First-principles data

| Crystal | Space group | Theory | Reflection dip wavelength λ<sub>dip</sub> [nm] | Reflectance at the dip minimum [%] |
|---|---|---|---|---|
| TlCu<sub>3</sub>S<sub>3</sub> | Pm-3n | r2SCAN | 650 | 9 |